{"compound": "Sc2GeTe4", "space_group": "C2/m", "system": "300 K", "method": "r²SCAN+rVV10", "lattice thermal conductivity [W/(m K)]": 1.2, "isotopically pure lattice thermal conductivity [W/(m K)]": 1.2, "lattice thermal conductivity in 100 nm grains [W/(m K)]": 0.97, "lattice thermal diffusivity [mm²/s]": 0.86, "isochoric heat capacity [MJ/(m³ K)]": 1.36, "heat capacity weighted anharmonic linewidth percent of frequency": 4.2}
{"compound": "FeAl3", "space_group": "P42/mnm", "system": "at 300 K", "lab value": "FeAl3 (C2/m): thermal conductivity 7.95 W/(m K) (thin reaction layer between steel and cast Al)", "method": "DFT (r2SCAN)", "lattice thermal conductivity [W/(m K)]": 8.8, "isotopically pure lattice thermal conductivity [W/(m K)]": 8.8, "lattice thermal conductivity in 100 nm grains [W/(m K)]": 5.6, "lattice thermal diffusivity [mm²/s]": 3.8, "isochoric heat capacity [MJ/(m³ K)]": 2.32, "heat capacity weighted anharmonic linewidth percent of frequency": 1.2}